crystal & symmetry & functional & result \\
\hline
Mo-Ni compound Mo₃Ni & Pm3̄n & r²SCAN & unit cell volume (8 atoms) 114.6 Å³ \\
hafnium zirconium nitride HfZrN & Cmmm & r²SCAN & unit cell volume 189.0 Å³; number of atoms in the cell 12 \\
Al2Hf5N8 & P-3m1 & r²SCAN & cell volume V (15 atoms) 170.4 Å³ \\
hafnium zirconium oxide Hf₃ZrO₂ & C2/m & HSE & unit-cell volume 369.9 Å³; number of formula units Z 4 \\
thallium palladium chloride Tl₂PdCl₄ & P4/mmm & r²SCAN & conventional cell volume (Z = 1) 216.5 Å³ \\
aluminum scandium indium nitride AlScIn₂N₄ & Cmmm & DFT-LDA & volume of the unit cell 176.1 Å³; number of formula units Z 2 \\
Co-Pt-Ni compound Co₂Pt₃Ni & P1 & EAM (force field) & conventional cell volume 77.43 Å³; number of formula units Z 1 \\
MgO (magnesium oxide) & - & GGA-PBE & unit-cell volume 76.60 Å³; number of formula units Z 4 \\